First-principles data

| Compound | Symmetry | Case | expt. | Theory | Remark | Result |
|---|---|---|---|---|---|---|
| BaCeCuSe$_3$ | Cmcm, orthorhombic | - | - | r2SCAN+rVV10 | - | formation energy -1.8 eV per atom |
| CdSc$_2$S$_4$ | P$\bar{4}$2m, tetragonal | - | CdSc2S4 (spinel, Fd-3m): band gap = 2.3 eV | HSE06 | - | calculated band gap 3.3 eV |
| Sr2Mg2As3 | C2/m | electrons | - | HSE06 with spin–orbit coupling | - | Seebeck coefficient at 600 K (doping 1e+18 per cm³) -573 μV/K; Seebeck coefficient at 600 K (doping 1e+19 per cm³) -375 μV/K; Seebeck coefficient at 600 K (doping 1e+20 per cm³) -180 μV/K |
| Ag2HgSI2 | Cmc21 | holes | - | HSE06 with spin–orbit coupling | - | Seebeck coefficient at 600 K (doping 1e+18 per cm³) 668 μV/K; Seebeck coefficient at 600 K (doping 1e+19 per cm³) 470 μV/K; Seebeck coefficient at 600 K (doping 1e+20 per cm³) 278 μV/K; Seebeck coefficient at 600 K (doping 1e+21 per cm³) 116 μV/K |
| Au$_2$SbS$_2$ | C2/m, monoclinic | negative charge carriers (e⁻) | - | HSE06 with spin–orbit coupling | - | Seebeck coefficient at 900 K (doping 1e+18 per cm³) -581 μV/K; Seebeck coefficient at 900 K (doping 1e+19 per cm³) -387 μV/K; Seebeck coefficient at 900 K (doping 1e+20 per cm³) -191 μV/K; Seebeck coefficient at 900 K (doping 1e+21 per cm³) -50 μV/K |
| Ra2PbSbO6 | Fm-3m | - | - | r²SCAN | One compound that might be among its lowest competing phases, Ra32Pb25Sb7O96 (structure by analogy, space group Cmmm, with 160 atoms in its primitive cell), went uncalculated, so the energy above the hull may be too low | energy above hull 0.0 meV/atom |
| InAsSb (Sb content 25%)/AlSb heterojunction (substrate: InAs(110)) | - | - | - | HSE06 with spin–orbit coupling | - | electron barrier from the first layer into the second 1.201 eV; hole barrier from the first layer into the second 0.076 eV; calculated first layer's gap 0.085 eV; calculated second layer's gap 1.362 eV |
| Sc$_3$Ni$_2$Si$_3$ | Cmcm, orthorhombic | - | - | r²SCAN | - | mean on site force constant (Sc) 125 N/m; mean on site force constant (Ni) 127 N/m; mean on site force constant (Si) 159 N/m |